trigonal LaCoIrO$_{6}$ in P312 by r²SCAN+U and HSE06 => highest polar longitudinal frequency 708 cm-1
monoclinic Ni$_{2}$Ge$_{3}$O$_{8}$ in C2/m by r²SCAN+U and HSE06 => highest polar longitudinal frequency 764 cm-1
triclinic K$_{2}$Cu$_{3}$Ge$_{5}$O$_{14}$ in P$\bar{1}$ by r²SCAN and HSE06 => highest polar longitudinal frequency 927 cm-1
orthorhombic InSbSe$_{3}$ in Cmc2$_{1}$ by r²SCAN and r²SCAN+rVV10 => highest polar longitudinal frequency 225 cm-1
rhombohedral NaInO$_{2}$ in R$\bar{3}$m by r2SCAN meta-GGA => highest polar longitudinal frequency 552 cm-1
monoclinic SrHfGeO$_{5}$ in C2/c by r2SCAN meta-GGA => highest polar longitudinal frequency 821 cm-1
tetragonal CsNaTe in P4/nmm by r²SCAN and r²SCAN+rVV10 => highest polar longitudinal frequency 187 cm-1
orthorhombic BaNb$_{2}$O$_{6}$ in Pbam by r2SCAN meta-GGA => highest polar longitudinal frequency 845 cm-1
monoclinic NdMoBO$_{6}$ in P2$_{1}$/c by r2SCAN meta-GGA => highest polar longitudinal frequency 1451 cm-1
trigonal BiSnSbO$_{6}$ in P$\bar{3}$1c by r2SCAN meta-GGA => highest polar longitudinal frequency 671 cm-1
Yb(OH)2Cl in P21/m by r²SCAN+rVV10 and HSE06 => highest polar longitudinal frequency 3712 cm-1
ZrMo2O8 in C2/c by r2SCAN meta-GGA => highest polar longitudinal frequency 1024 cm-1
orthorhombic CaY$_{2}$S$_{4}$ in Pnma by r2SCAN meta-GGA => highest polar longitudinal frequency 353 cm-1
hexagonal RbGe$_{3}$TaO$_{9}$ in P$\bar{6}$c2 by r2SCAN meta-GGA => highest polar longitudinal frequency 928 cm-1
orthorhombic Cd$_{2}$GeAs$_{4}$ in Pnma by r2SCAN meta-GGA => highest polar longitudinal frequency 284 cm-1
monoclinic MnInTeO$_{6}$ in Pc by r²SCAN+U and HSE06 => highest polar longitudinal frequency 781 cm-1
tetragonal Tl$_{2}$HgGeTe$_{4}$ in I$\bar{4}$2m by r²SCAN and r²SCAN+rVV10 => highest polar longitudinal frequency 223 cm-1
orthorhombic Sr$_{2}$MnMoN$_{4}$ in Pmmn by r²SCAN and HSE06 => highest polar longitudinal frequency 894 cm-1
MnF4 in P21/c by r²SCAN+U+rVV10 and HSE06 => highest polar longitudinal frequency 802 cm-1
cubic CdO2 in Pa-3 by r2SCAN meta-GGA => highest polar longitudinal frequency 402 cm-1
tetragonal NaMnP in P4/nmm by r²SCAN and HSE06 => highest polar longitudinal frequency 333 cm-1
RbPbIO6 in P6322 by r2SCAN meta-GGA => highest polar longitudinal frequency 686 cm-1
cubic Sc2O3 in Ia-3 by r2SCAN meta-GGA => highest polar longitudinal frequency 719 cm-1
trigonal BaTaVO$_{6}$ in P3 by r2SCAN meta-GGA => highest polar longitudinal frequency 832 cm-1
SrCaF4 in R-3m by r2SCAN meta-GGA => highest polar longitudinal frequency 443 cm-1
orthorhombic Rb$_{3}$PO$_{4}$ in Pnma by r2SCAN meta-GGA => highest polar longitudinal frequency 1053 cm-1
half-Heusler ScAuSn in F$\bar{4}$3m by r2SCAN meta-GGA => highest polar longitudinal frequency 212 cm-1
trigonal Sr$_{3}$Te$_{2}$Se in P$\bar{3}$m1 by r²SCAN and r²SCAN+rVV10 => highest polar longitudinal frequency 181 cm-1
Tl2Fe(SO4)2·6H2O in P21/c by r²SCAN+U and HSE06 => highest polar longitudinal frequency 3531 cm-1
orthorhombic SrAg$_{6}$O$_{4}$ in Pnna by r2SCAN meta-GGA => highest polar longitudinal frequency 531 cm-1
triclinic Tl$_{2}$SiS$_{3}$ in P$\bar{1}$ by r²SCAN and r²SCAN+rVV10 => highest polar longitudinal frequency 590 cm-1
Rb2NiF6 in Fm-3m by r²SCAN+U => highest polar longitudinal frequency 675 cm-1